Simulation summary

formula & space group & method & result \\
\hline
shandite-type Ni$_3$In$_2$S$_2$ & - & PET-OMat-S (machine-learned potential) & unit cell volume (hexagonal axes) 344.6 Å³; number of atoms in the cell 21 \\
Cd$_5$HgS$_5$Se & P3m1 & Stillinger-Weber (force field) & cell volume V 304.1 Å³; number of atoms in the cell 12 \\
ZrIr2 & Fd-3m & PET-OMat-S (machine-learned potential) & volume of the unit cell 409.1 Å³; number of atoms in the cell 24; volume per atom 17.05 Å³ \\
VFe3Al2 & Cmmm & r²SCAN & volume of the conventional unit cell (Z = 4) 287.0 Å³ \\
GeSi$_3$ & R$\bar{3}$m & r²SCAN & cell volume (hexagonal axes) 265.0 Å³; number of formula units Z 3 \\
TeO$_2$ & P4$_1$2$_1$2 & r2SCAN+rVV10 & volume of the conventional unit cell 400.6 Å³; number of atoms in the cell 24 \\
Si$_2$H$_5$O(OH) & P2$_1$ & r2SCAN+D4 & unit-cell volume (Z = 2) 225.8 Å³; volume per atom 11.29 Å³ \\
La2PdCoSi4 & Amm2 & PET-OMat-S (machine-learned potential) & volume of the unit cell 303.4 Å³; number of formula units Z 2; volume per atom 18.96 Å³ \\
Sr$_2$PO$_3$F$_3$ & Cc & r²SCAN & volume of the conventional unit cell 501.8 Å³; number of formula units Z 4 \\
Ga$_2$SbSe & P4/mmm & PBEsol & unit-cell volume 86.62 Å³; number of formula units Z 1; volume per atom 21.66 Å³ \\
SrCu$_2$O$_2$ & I4$_1$/amd & PBEsol & unit-cell volume 285.6 Å³; number of formula units Z 4; volume per atom 14.28 Å³ \\
SrCa5Zn4 & P4/mmm & PBEsol & unit cell volume 275.7 Å³; number of formula units Z 1 \\